Calculated properties

Crystal & Functional & Remark & Result \\
\hline
Al2O3 (01-12) [R-3c] on CaSO4 (010) [Cmcm] & r2SCAN+rVV10 & - & work of separation per unit area 1.17 J/m²; shortest interatomic distance across the interface 1.90 Å; interface dipole potential step ΔV 0.22 eV \\
HfSe2 (0001) [P-3m1] on CeO2 (111) [Fm-3m] & r2SCAN+rVV10 & - & work of separation per unit area 0.427 J/m²; shortest interatomic distance across the interface 3.41 Å; interface dipole potential step ΔV -0.449 eV \\
P-6m2 WC(10-11) on P63/mmc Ta2GaC(0001) & r2SCAN+rVV10 & - & work of separation per unit area 5.66 J/m²; shortest interatomic distance across the interface 2.33 Å; work function difference (film minus the substrate) -0.839 eV \\
Fd-3m Ti2C(100) on Pm-3m TiRu(100) & r2SCAN+rVV10 & - & work of separation per unit area 5.72 J/m²; shortest interatomic distance across the interface 2.02 Å; work function difference (film minus the substrate) -0.131 eV \\
Fm-3m NaBr(100) on P63/mmc BaAgSb(0001), fit 2 & r2SCAN+rVV10 & - & work of separation per unit area 0.316 J/m²; shortest interatomic distance across the interface 3.21 Å; interface dipole potential step ΔV 0.945 eV \\
Pm-3m CuAu3(110) on Fd-3m MgAl2O4(110) & r2SCAN+rVV10 & this method failed a lab check: work of separation & work of separation per unit area 1.28 J/m² \\
Mo3Si (110) [Pm-3n] on CuAl (001) [C2/m] & r2SCAN+rVV10 & - & work of separation per unit area 4.52 J/m²; shortest interatomic distance across the interface 2.49 Å; work function difference (film minus the substrate) -0.507 eV \\
AuSn4 (001) [Ccce] on ZrSiO4 (100) [I4_1/amd] & r2SCAN+rVV10 & this method failed a lab check: work of separation & work of separation per unit area 0.511 J/m² \\